With r²SCAN, we obtain for Au2Ga [P21/m] a hull distance of 3 meV/atom, a cohesive energy Ec of 3.38 eV atom⁻¹, a Fermi-level density of states of 0.31 per eV per atom, a Sommerfeld constant without mass enhancement of 2.19 mJ/(mol K²), a mass per unit volume of 13.99 g/cm3 and an E_form (SOC) of -0.163 eV atom⁻¹.

With r²SCAN, we obtain for tetragonal tantalum arsenide (TaAs) [I41md] a specific heat (300 K) of 0.184 J/(g K) and a Cel of 0.2 J/(mol K).

Calculations on the monoclinic Cr4Fe(100) surface [C2/m] (d_slab = 11.5 Å) with PBEsol+DMFT yield an electronic specific heat coefficient of 43.555 mJ/(mol K²).

With PBEsol+DMFT, we obtain for tetragonal CoNi2Ge [P4/mmm] an electronic specific heat coefficient of 26.532 mJ/(mol K²).